[r2SCAN+rVV10] ordered CdSb0.5As0.5(111) surface (Pca21): surface energy γ = 0.59 J m⁻²
[r²SCAN] Sm2Ni2In (Cmmm): Sm-5d N(EF) per eV per Sm atom = 0.55, Ni-3d N(EF) per eV per Ni atom = 0.41, In-5s N(EF) per eV per In atom = 0.045, In-5p N(EF) per eV per In atom = 0.44
[r2SCAN+U] BiNi2BP2O10 (P21/m), T = 600 K: median phonon mean free path for heat conduction = 14 nm, median group speed of heat-conducting phonon modes = 3.0 km/s, median τ of heat-carrying phonons = 4.7 ps
[r2SCAN+rVV10 shifted to the HSE06 gap] Ca2InGaSe5 (Cmc21): refractive index n (λ → ∞) = 2.66, electronic dielectric constant = 7.06, refractive index at 589 nm = 2.95, long-wavelength birefringence = 0.126, birefringence (λ = 589 nm) = 0.228, direct absorption edge (α = 1 μm⁻¹) = 2.28 eV